Computed values

WGeSi (I4mm), neutral B interstitial, 27-atom simulation cell | GGA-PBE | density of states N(E) averaged over approximately EF ± 0.4 eV: 0.231 states/eV per atom
W (Im-3m) | LAK | density of states N(E) averaged over approximately EF ± 0.4 eV: 0.375 states/eV per atom
B2 MnPd (Pm-3m), neutral Mn-on-Pd antisite, 32-atom cell | GGA-PBE | density of states N(E) averaged over approximately EF ± 0.4 eV: 0.662 states/eV per atom | spin polarization near EF: -6.69 % | M_tot per cell: 3.272 μB | maximum site-projected spin moment: 3.907 μB
NbMoTiVSi₄ (Pmm2), 1/1 superlattice | GGA-PBEsol | density of states N(E) averaged over approximately EF ± 0.4 eV: 0.575 states/eV per atom